DFT results

RuPd₃ (Pm3̄m) | LDA | cell volume: 55.58 Å³ | number of formula units Z: 1
YCr3ZnO8 (P3m1) | PBE+U | cell volume (Z = 1): 155.9 Å³
YbPt3B2 (P6/mmm) | r²SCAN (remark: doubtful: two programs disagree under PBEsol) | cell volume (Z = 1): 82.71 Å³
NiAgCu₂In₂ (P3m1) | r²SCAN | cell volume: 92.02 Å³ | number of atoms in the cell: 6 | volume per atom: 15.34 Å³
TaV3 (Fm-3m) | PBEsol | cell volume: 227.1 Å³ | number of atoms in the cell: 16
La₂BiAs (P4/mmm) | SCAN+rVV10 | cell volume: 130.7 Å³ | number of atoms in the cell: 4
Ba₂Zn₂SnAs (P6̄m2) | AM05 | cell volume: 170.8 Å³ | number of formula units Z: 1
double perovskite Ba2ScTaO6 (Fm-3m) | r²SCAN | cell volume: 564.9 Å³ | number of formula units Z: 4 | volume per atom: 14.12 Å³
AuAlTeSe (P4mm) | r²SCAN | cell volume: 178.9 Å³ | number of atoms in the cell: 8
Mg₄ZnS₂TeSe₂ (Cm) | BEEF-vdW | cell volume: 522.7 Å³ | number of formula units Z: 2
Ni4SnSi3 (Pmm2) | r²SCAN | cell volume: 101.6 Å³ | number of atoms in the cell: 8
MgCd₄Ge₂Te₄Se₃ (P3m1) | r²SCAN | cell volume (Z = 1): 418.2 Å³ | volume per atom: 29.87 Å³
LaYGeSe (R3m) | PET-MAD-S 1.6 (machine-learned potential) | cell volume (hexagonal axes): 331.8 Å³ | number of atoms in the cell: 12 | volume per atom: 27.65 Å³
ZrTe₅ (Cmcm) | r2SCAN+D4 | cell volume: 825.1 Å³ | number of formula units Z: 4 | volume per atom: 34.38 Å³
TiTaCoAl₅ (P4/mmm) | PBE | cell volume (Z = 1): 121.7 Å³
CdSnO₂ (P4/nmm) | PET-MAD-S 1.6+D3(BJ) (machine-learned potential) | cell volume (8 atoms): 127.4 Å³
Sr₂TiMoO₆ (I4/m) | MACE-MPA-0 (machine-learned potential) | cell volume: 256.5 Å³ | number of formula units Z: 2
ZnAl₄As₄Se (R3m) | r2SCAN+rVV10 | cell volume (hexagonal axes, 30 atoms): 680.1 Å³
HfIrGa₅ (P4/mmm) | PBEsol | cell volume: 116.8 Å³ | number of formula units Z: 1 | volume per atom: 16.69 Å³
Ta₂Al₃In (Fmmm) | PBEsol | cell volume: 522.5 Å³ | number of formula units Z: 4
ReO3-type CaZrF₆ | PET-MAD-S 1.6+D3(BJ) (machine-learned potential) | cell volume (Z = 4): 617.9 Å³ | volume per atom: 19.31 Å³
Sn2(BF4)F3 (P1) | r2SCAN+rVV10 | cell volume (Z = 2): 284.4 Å³
TiNbO₄ (R3̄m) | MACE-MPA-0 (machine-learned potential) | cell volume (hexagonal axes): 183.5 Å³ | number of atoms in the cell: 18 | volume per atom: 10.19 Å³
In₂MnHgF₆ (Fm3̄m) | PBEsol | cell volume: 734.4 Å³ | number of formula units Z: 4
HfRuP (P-62m) | PET-OMat-S (machine-learned potential) | cell volume (Z = 3): 135.5 Å³ | volume per atom: 15.05 Å³
Zn16Ge15Sb32Po (P-4) | HSEsol | cell volume (Z = 1): 1812 Å³
SrAuIn (Pnma) | r2SCAN+rVV10 | cell volume (Z = 4): 309.2 Å³
Ga₇AlAs₇Sb (R3m) | PBEsol | cell volume (hexagonal axes): 1123 Å³ | number of formula units Z: 3
tetragonal TiRh | revTPSS | cell volume: 29.06 Å³ | number of atoms in the cell: 2
Y₂Mn₂O₅ (P3̄m1) | r2SCAN+U | cell volume (Z = 1): 119.2 Å³
NaO₂Cl (C2/c) | r2SCAN+rVV10 | cell volume: 227.1 Å³ | number of formula units Z: 4
LaAgVO₄ (P4/nmm) | PBE+U | cell volume (Z = 2): 197.1 Å³ | volume per atom: 14.08 Å³